DFT results

PdAgZn2 [P2/m]; r2SCAN; ρλ product along the least favorable axis 11.6 ×10⁻¹⁶ Ω m²
ordered Cs0.8Rb0.2I [I4/mmm]; r2SCAN+rVV10; formation energy relative to the convex hull 38 meV atom⁻¹; crystal binding energy relative to isolated atoms 2.87 eV per atom; crystallographic density D_x 3.77 g/cm3; ΔE_f with SOC -1.734 eV per atom
Kr [Im-3m]; HSE06+D3; CBM effective mass 0.53 mₑ [experimental value: Kr (solid, Fm-3m): electron mass = 0.5 m_e (from Wannier series of methyl iodide impurity, impurity absorption spectra)]
MgAg2SiSe4 [I-4], constrained to the MgAg2SiS4 lattice; r2SCAN (remark: without LO-TO splitting); highest Γ-point phonon frequency 460 1/cm
C4H9NO4S [Pc]; r2SCAN+rVV10; splitting of the top two valence bands 0.00 eV
Na2PbNiF8 [Cmmm]; r2SCAN+U; calculated smallest valence-to-conduction band separation at the same k-point 1.77 eV; calculated band-gap energy (incl. SOC) 1.75 eV
BiMn2O5 [Pbam]; LDA; ε_inf 14.1
TaWO4 [Cmmm], (010) surface, ending in O over TaWO2, from the bulk band edges; HSE06; E_vac − E_CBM 3.86 eV
KAsF4 [C2], +1.5% biaxial (001) strain at constant perpendicular cell length; r2SCAN; frequency of the lowest Γ-point optical mode (negative values denote imaginary frequencies) 82.04 1/cm; one-third of the trace of the high-frequency dielectric tensor 2.104; direction-averaged n(0) 1.450
NaTa0.25Nb0.75O3/SrZr0.25Ti0.75O3 on NaTa0.25Nb0.75O3(001); a dielectric-dependent hybrid with spin–orbit coupling; VBO (NaTa0.25Nb0.75O3 relative to SrZr0.25Ti0.75O3) -0.226 eV; calculated bandgap of NaTa0.25Nb0.75O3 3.685 eV; calculated bandgap of SrZr0.25Ti0.75O3 3.797 eV
Ag2TeS3 [Cc]; r2SCAN; Ag-projected mean phonon frequency 63 1/cm; Te-projected mean phonon frequency 125 1/cm; S-projected mean phonon frequency 218 1/cm
In5PAsSb3 [Imm2]; PBEsol; modulus of rigidity (Hill average) 22.79 GPa; Hill Young's modulus E_H 59.15 GPa; Poisson's ratio (Hill) 0.298; calculated Vickers hardness (empirical relation) 3.441 GPa; aggregate compressional wave velocity V_P 3.778 km/s; transverse acoustic velocity v_T in polycrystalline form 2.027 km/s
In5GaSb6 [P1], neutral point defect Ga_Sb (site 1 of 3), pure-element reservoirs, 36-atom supercell; r2SCAN (remark: doubtful); energy of formation 1.38 eV
SrBiVO5 [P-1], p-type transport; HSE06 with spin–orbit coupling; Seebeck coefficient (1e+18 cm⁻³ doping, 300 K) 624 μV K⁻¹; Seebeck coefficient (1e+19 cm⁻³ doping, 300 K) 427 μV K⁻¹; Seebeck coefficient (1e+20 cm⁻³ doping, 300 K) 235 μV K⁻¹; Seebeck coefficient (1e+21 cm⁻³ doping, 300 K) 82 μV K⁻¹
SiS2 [P21/c], Si on S's site, site 4e at 0.23 0.61 0.51; HSE06 (remark: further charges may be stable); trap level E_t − E_v (1+/0) 1.41 eV; trap depth E_c − E_t (1+/0) 2.67 eV; trap level E_t − E_v (0/1-) 2.84 eV; trap depth E_c − E_t (0/1-) 1.24 eV
Mg5Ni [P4/mmm]; PET-OMat-S (machine-learned potential) (remark: without LO-TO splitting); highest Γ-point phonon frequency 277 1/cm
IrSF [P3m1], holes; HSE06 with spin–orbit coupling; (PF/τ)_max (300 K) 5.0 ×10¹⁰ W/(m K² s); (PF/τ)_max (600 K) 13 ×10¹⁰ W/(m K² s); (PF/τ)_max (900 K) 24 ×10¹⁰ W/(m K² s)
TaIr3Au2 [P-3m1]; r2SCAN; crystallographic density D_x 20.32 g/cm3; crystal binding energy relative to isolated atoms 6.40 eV per atom; density of states at the Fermi energy 0.262 per eV per atom
Ti5VNi4 (130) [P4/m]; r2SCAN; vacuum work function 4.10 eV
Sr4Bi6O19 [I23]; r2SCAN with spin–orbit coupling; bandgap (r2SCAN, SOC included) 0.75 eV
Pb4CdSTe4 [R-3m]; CAM-B3LYP; calculated energy band gap 3.03 eV
GeBiTe2Se [C2]; HSE06+D3(BJ); frequency of the lowest Γ-point optical mode (negative values denote imaginary frequencies) 21.14 1/cm
Sb4Se3 [R-3m], electrons; r2SCAN with spin–orbit coupling (remark: The undoped crystal's own electrons and holes change the coefficient by 10 μV/K or more up to 10¹⁹ per cm³ at 300 K, up to 10²⁰ at 600 K and up to 10²⁰ at 900 K, and the second set's often at heavier doping and lower temperature too. Those values, of which some even have their sign reversed, hang on the gap, and on giving electrons and holes the same relaxation time. r2SCAN usually makes a gap too narrow. HSE06 gives these bands a gap of 0.04 eV); highest power factor normalised by the relaxation time at room temperature with a Seebeck coefficient of magnitude no less than 100 microvolts per K 21 ×10¹⁰ W/(m K² s)
Ca3Ag3Zn2 [Cmcm]; r2SCAN; elastic modulus c11 74.5 GPa; elastic modulus c12 37.4 GPa; elastic modulus c13 39.8 GPa; elastic modulus c22 71.6 GPa; elastic modulus c23 33.3 GPa; elastic modulus c33 72.5 GPa
SrMgTiPt2 [I-4m2]; r2SCAN; mean net atomic charge of Sr from Bader analysis 1.39 e; mean net atomic charge of Mg from Bader analysis 1.54 e; mean net atomic charge of Ti from Bader analysis 1.34 e; mean net atomic charge of Pt from Bader analysis -2.13 e
Sr3Si2P4 [C2/c], electrons as charge carriers; r2SCAN with spin–orbit coupling; (PF/τ)_max (600 K) 25 ×10¹⁰ W/(m K² s); (PF/τ)_max (900 K) 40 ×10¹⁰ W/(m K² s)
Sr4ZrN4 [P-1], p-type transport; HSE06 with spin–orbit coupling; (PF/τ)_max (300 K) 8.2 ×10¹⁰ W/(m K² s); (PF/τ)_max (600 K) 13 ×10¹⁰ W/(m K² s)
C17H16O2S [P-1]; r2SCAN+rVV10; electron effective mass at 10° from [1−11] 2.9 mₑ; electron effective mass at 20° from [110] 18 mₑ; electron effective mass at 4° from [1−1−1] 23 mₑ
ordered Cd0.4Zn0.6O [Cm]; PET-MAD-S 1.6 (machine-learned potential); volume 13.3 Å³/atom
SrRhPtSi2 [I-4m2]; r2SCAN; ρλ product along the least favorable axis 16.5 ×10⁻¹⁶ Ω m²
Cr2V2OF6 [Fd-3m]; r2SCAN+U (remark: has imaginary modes); lowest phonon frequency ω_min (imaginary shown as negative) -97 1/cm; ω_max 566 1/cm; highest LO phonon frequency at Γ 544 1/cm
Ba2LaAg [P4mm]; r2SCAN (remark: With all its spins parallel, the crystal lies 10 meV per spin above this order in r2SCAN, which is far more than in the model. So its spins don't follow the model, and none of these values can be relied on); mean combined spin moment of each La atom and the polarization it induces 1.74 μB